Simulation summary

formula & symmetry & functional & mean interband ε2 from 800 to 2500 nm \\
\hline
Ti6SiAs2 & P-62m & DFT (r2SCAN) & 43 \\
Ga2Mo3NbC2 & P3m1 & DFT (r2SCAN) & 34 \\